Calculated properties

aluminum nitride, interstitial B (B$_{\mathrm{i}}$) diffusion, q=-1, unpaired electrons: 2 by RPA+ on HSE06's orbitals (remark: If the spin changes on the way, to 0 unpaired electrons, the barrier in r2SCAN could be as low as 0.70 eV; In HSE06 the form with 0 unpaired electrons is 0.08 eV lower, and its own barrier is 0.64 eV; The program warned of lost_moment; this method missed its lab check) -> diffusion barrier in the (0 0 1) plane 1.96 eV
C (Fd-3m), S migration by the interstitial mechanism, diamond-cubic, charge 0 by HSE06 hybrid DFT -> three-dimensional migration energy 3.87 eV
tin dioxide (P4$_{2}$/mnm, tetragonal), interstitial vanadium diffusion, rutile, q=+4, unpaired electrons: 1 by HSE06 hybrid DFT -> energy barrier for migration along [0 0 1] 0.63 eV
calciotantite (Ta$_{4}$CaO$_{11}$), V$_{\mathrm{O}}$ migration, ion charge: -2, path: the easiest by r2SCAN on a learned potential's paths -> migration energy barrier 0.15 eV
molybdenum disulphide (P6$_{3}$/mmc, hexagonal), Se–vacancy pair moving on the S sublattice, bulk 2H, q=0 by HSE06 hybrid DFT (remark: At the highest saddle the closed shell isn't the lowest electronic state; If the spin changes on the way, to 2 unpaired electrons, the barrier in r2SCAN could be as low as 2.49 eV; If the spin changes on the way, to 2 unpaired electrons, the barrier in HSE06 could be as low as 2.41 eV) -> migration energy in the (0 0 1) plane 2.82 eV, highest transition-state energy among solute hops 2.51 eV
gallium(III) oxide, V$_{\mathrm{Ga}}$ migration, β-phase, q=-3 by RPA+ on HSE06's orbitals (remark: not checked against measurements) -> E$_{mig}$ for one 3.11 Å hop (second-shortest jump length) 2.44 eV
gallium arsenide, interstitial B (B$_{\mathrm{i}}$) diffusion, q=-1 by RPA+ on r2SCAN's orbitals -> three-dimensional diffusion barrier 0.85 eV
SiGe, interstitial B (B$_{\mathrm{i}}$) diffusion, ordered zinc-blende, q=-1 by r2SCAN meta-GGA -> three-dimensional diffusion barrier 0.59 eV
yttrium fluoride (Pnma, orthorhombic), interstitial Ni (Ni$_{\mathrm{i}}$) diffusion, orthorhombic, q=+2, unpaired electrons: 2 by r2SCAN meta-GGA -> energy barrier for migration along [0 1 0] 1.86 eV, upper bound on the 3D migration barrier 2.56 eV
AlGa$_{7}$As$_{8}$ (F$\bar{4}$3m, cubic), interstitial Al (Al$_{\mathrm{i}}$) diffusion, ion charge: 3, path: the easiest by HSE06 on a learned potential's paths -> migration energy barrier 0.99 eV
Ba2Sr2Bi2O (I4/mmm), Ba migration by the vacancy mechanism, charge: 2, path: the easiest by r2SCAN+rVV10 on a learned potential's paths -> migration energy barrier 1.05 eV
WSe2 (P63/mmc), Ti migration by the interstitial mechanism, bulk 2H, charge +1, unpaired electrons: 3 by HSE06 hybrid DFT -> migration energy in the (0 0 1) plane 0.80 eV
zinc telluride, interstitial Si (Si$_{\mathrm{i}}$) diffusion, q=0 by HSE06 hybrid DFT -> three-dimensional migration energy 0.64 eV
Ti$_{3}$Pb$_{2}$O$_{8}$ (C2/m, monoclinic), V$_{\mathrm{Pb}}$ migration, ion charge: 2, path: the easiest by r2SCAN+rVV10 on a learned potential's paths -> migration energy barrier 1.03 eV
germania (P3$_{1}$21, trigonal), interstitial Ni (Ni$_{\mathrm{i}}$) diffusion, α-quartz, q=+1, unpaired electrons: 1 by HSE06 hybrid DFT -> energy barrier for migration along [0 0 1] 0.28 eV
indium phosphide, interstitial Co (Co$_{\mathrm{i}}$) diffusion, q=+1, unpaired electrons: 2 by RPA+ on HSE06's orbitals (remark: The search reached its limit of time before it had tried every likely hop, so a lower path is likelier than usual) -> three-dimensional diffusion barrier 0.46 eV
BeO (P63mc), Pd migration by the interstitial mechanism, wurtzite, charge +2 by r2SCAN meta-GGA -> three-dimensional migration energy 1.06 eV
CrLaOS$_{2}$ (Pnma, orthorhombic), V$_{\mathrm{La}}$ migration, ion charge: 3, path: the easiest by r2SCAN on a learned potential's paths -> migration energy barrier 1.29 eV
Ca3Al2P4 (C2/c), P migration by the vacancy mechanism, charge: -3, path: the easiest by HSE06 on a learned potential's paths -> migration energy barrier 0.88 eV
gallium nitride, interstitial Ar (Ar$_{\mathrm{i}}$) diffusion, q=0 by HSE06 hybrid DFT (remark: r2SCAN's value in the smaller cell, where this and the later corrections are taken, differs from the larger cell's by 0.24 eV; this method missed its lab check) -> diffusion barrier in the (0 0 1) plane 1.18 eV
boron arsenide, interstitial K (K$_{\mathrm{i}}$) diffusion, zinc-blende, q=+1 by RPA+ on HSE06's orbitals (remark: this method missed its lab check) -> three-dimensional diffusion barrier 1.32 eV
GaSb, Na migration by the interstitial mechanism, zinc-blende, charge +1 by RPA+ on HSE06's orbitals -> three-dimensional diffusion barrier 0.93 eV
hafnium silicate, interstitial Cu (Cu$_{\mathrm{i}}$) diffusion, zircon-type, q=+1 by r2SCAN meta-GGA (remark: this method missed its lab check) -> migration energy barrier in the [0 0 1] direction 0.04 eV
zirconium silicate (I4$_{1}$/amd, tetragonal), interstitial Ta (Ta$_{\mathrm{i}}$) diffusion, zircon-type, q=+5 by r2SCAN meta-GGA -> energy barrier for migration along [0 0 1] 1.77 eV, upper bound on the 3D migration barrier 2.62 eV